DFT results

ScAgTe$_2$ [P$\bar{3}$m1] by PET-OMAD-S (machine-learned potential) (remark: without LO-TO splitting) → highest zone-center phonon frequency 229 cm-1